Computed values

Task: estimate the B3LYP result for monoclinic ZnB₁₂O₁₄(OH)₁₀ (#14).
Answer: conventional cell volume (Z = 2) 876.1 Å³ and volume per atom 9.320 Å³

Q: What does r2SCAN give for cubic SnSi₅N₈ (#216)?
A: The conventional cell volume is 506.7 Å³, the number of formula units Z is 4 and the volume per atom is 9.048 Å³.

Task: estimate the r2SCAN result for Mo2AlSb3 (P-4m2).
Answer: conventional cell volume 117.9 Å³ and number of formula units Z 1

Q: What does HSE06 give for La4Zn2Al (R-3m)?
A: The conventional cell volume (hexagonal axes) is 619.8 Å³ and the number of formula units Z is 3.

Q: What does optB88-vdW give for orthorhombic PbGe₂Se₃ (#36)?
A: The conventional cell volume (Z = 4) is 626.9 Å³.

Task: estimate the PBEsol result for cubic ZrRuAl₂ (#216).
Answer: conventional cell volume 250.9 Å³, number of formula units Z 4 and volume per atom 15.68 Å³

Task: estimate the r2SCAN result for trigonal TlCu₃O₂ (#164).
Answer: conventional cell volume (6 atoms) 96.72 Å³

Q: What does PET-OMAD-S (machine-learned potential) give for Na2MgZrSeS3 (Pm)?
A: The conventional cell volume (8 atoms) is 164.0 Å³.

Task: estimate the r2SCANh result for monoclinic Li₇N₂Cl (#8).
Answer: conventional cell volume 250.4 Å³ and number of atoms in the cell 20

Q: What does HSE06 give for tetragonal Cs₂HgGeSe₄ (#121)?
A: The conventional cell volume (16 atoms) is 539.5 Å³.

Task: estimate the r2SCAN result for tetragonal CoP (#109).
Answer: conventional cell volume 93.27 Å³, number of formula units Z 4 and volume per atom 11.66 Å³

Q: What does r2SCAN give for orthorhombic SrMgAg₂Ga (#44)?
A: The conventional cell volume (10 atoms) is 231.3 Å³ and the volume per atom is 23.13 Å³.

Q: What does r2SCAN give for tetragonal ScPtAu (#107)?
A: The conventional cell volume (6 atoms) is 106.1 Å³.

Q: What does r2SCAN+rVV10 give for monoclinic NaSbO₂ (#9)?
A: The conventional cell volume (16 atoms) is 243.0 Å³ and the volume per atom is 15.19 Å³.

Task: estimate the r2SCAN result for α-Li₂O.
Answer: conventional cell volume (Z = 4) 96.36 Å³ and volume per atom 8.030 Å³

Task: estimate the r2SCAN+rVV10 result for Pt2Ga2Al (P-3m1).
Answer: conventional cell volume 80.05 Å³, number of atoms in the cell 5 and volume per atom 16.01 Å³

Q: What does r2SCAN+D3(BJ) give for tetragonal ScSbO₄ (#88)?
A: The conventional cell volume is 265.0 Å³, the number of atoms in the cell is 24 and the volume per atom is 11.04 Å³.

Q: What does r2SCAN give for hexagonal Co₂AgAl (#187)?
A: The conventional cell volume is 53.36 Å³ and the number of atoms in the cell is 4.

Q: What does r2SCAN+D4 give for Sb2AsSe2 (C2/m)?
A: The conventional cell volume is 536.0 Å³ and the number of atoms in the cell is 20.

Q: What does optB86b-vdW give for cinnabar-type HgSe (P3221)?
A: The conventional cell volume is 158.3 Å³, the number of formula units Z is 3 and the volume per atom is 26.39 Å³.

Task: estimate the PBEsol result for orthorhombic VCr₂InB₄ (#47).
Answer: conventional cell volume (8 atoms) 75.75 Å³ and volume per atom 9.468 Å³

Task: estimate the PBE+D3(BJ) result for monoclinic NiTe₂ (#12).
Answer: conventional cell volume (6 atoms) 130.5 Å³ and volume per atom 21.75 Å³

Q: What does LDA give for rhombohedral MgPbZn₃S₅ (#160)?
A: The conventional cell volume (hexagonal axes, Z = 3) is 647.1 Å³.

Q: What does r2SCAN give for AST zeolite SiO₂ (#225)?
A: The conventional cell volume (120 atoms) is 2506 Å³ and the volume per atom is 20.88 Å³.

Task: estimate the PET-OMat-S (machine-learned potential) result for orthorhombic La₂RuPd (#38).
Answer: conventional cell volume 196.5 Å³ and number of formula units Z 2

Q: What does r2SCAN+rVV10 give for Th2IrI2 (C2/m)?
A: The conventional cell volume is 336.5 Å³ and the number of atoms in the cell is 10.

Q: What does PBE give for tetragonal BaPbTi₂O₆ (#123)?
A: The conventional cell volume (Z = 1) is 127.7 Å³.

Task: estimate the SevenNet-0 (machine-learned potential) result for white tin (Sn).
Answer: conventional cell volume 115.2 Å³ and number of atoms in the cell 4

Q: What does PET-MAD-S 1.6 (machine-learned potential) give for tetragonal InP (#123)?
A: The conventional cell volume is 43.41 Å³ and the number of atoms in the cell is 2.

Q: What does r2SCAN give for orthorhombic Zn₄Se₂STe (#25)?
A: The conventional cell volume (8 atoms) is 185.8 Å³.

Task: estimate the PET-MAD-S 1.6+D3(BJ) (machine-learned potential) result for hexagonal SrIn₂N₂ (#194).
Answer: conventional cell volume (Z = 2) 174.4 Å³

Task: estimate the PBEsol result for Y4Fe4B3C (I4mm) (remark: doubtful: it relaxed to a cell whose proportions differ from the given one's by over 8%).
Answer: conventional cell volume (Z = 2) 366.2 Å³